First-principles data

1. SrCaSi (Pnma): PBEsol cell volume V 351.8 Å³, number of atoms in the cell 12, volume per atom 29.32 Å³
2. F₆In₂Sn (C2/m, monoclinic): PBEsol unit-cell volume 325.5 Å³, number of formula units Z 2
3. Hf₂NTa (Cmmm, orthorhombic): r²SCAN unit cell volume (Z = 2) 129.4 Å³, volume per atom 16.18 Å³
4. Nb₂O₄Sr (Pmc2₁, orthorhombic): PBE volume of the conventional unit cell 191.2 Å³, number of atoms in the cell 14, volume per atom 13.66 Å³
5. Al₄AsSb₃ (P4̄m2, tetragonal): r²SCAN unit-cell volume 222.2 Å³, number of formula units Z 1
6. Hf₃N₅Zr₂ (R3̄m, rhombohedral): PET-OMat-S (machine-learned potential) cell volume (hexagonal axes) 355.4 Å³, number of formula units Z 3
7. Li₅Mn₄O₁₀ (P1, triclinic): r²SCAN+U unit cell volume (19 atoms) 167.8 Å³
8. Ag₁₃Zn₂ (P1̄, triclinic): r²SCAN+rVV10 cell volume V (Z = 1) 253.1 Å³
9. H₂HfSe (R3m, rhombohedral): r²SCAN cell volume V (hexagonal axes) 142.6 Å³, number of formula units Z 3, volume per atom 11.89 Å³
10. Nb2PdPtGe2 (Pmc21): HSE06 unit-cell volume 189.4 Å³, number of atoms in the cell 12, volume per atom 15.78 Å³
11. SrHfO3 (P4mm): PBEsol unit cell volume 69.83 Å³, number of formula units Z 1
12. Ti6LiZn2Sn3 (C2/m): r²SCAN unit-cell volume (24 atoms) 412.1 Å³
13. NbSi₂Ti (Immm, orthorhombic): PBE cell volume V (8 atoms) 122.3 Å³, volume per atom 15.29 Å³
14. HfO₄ScTi₂ (P2/m, monoclinic): MS0 volume of the unit cell (Z = 1) 84.68 Å³
15. C₆H₄Cl₃CsN₂O₃ (P2₁/m, monoclinic): r²SCAN+rVV10 unit cell volume 525.2 Å³, number of atoms in the cell 38, volume per atom 13.82 Å³
16. Ba₂Br₃I₃Pb (P6̄2c, hexagonal): PBEsol volume of the unit cell (18 atoms) 612.8 Å³